Calculated properties

Y5SbP4 (Immm); DFT-r2SCAN; longest P–X distance (X = first-shell neighbor) 2.914 Å